Computed values

Sc2GeS (space group R-3m); vdW-DF3-opt1; volume of the unit cell (hexagonal axes): 224.9 Å³; number of formula units Z: 3; volume per atom: 18.75 Å³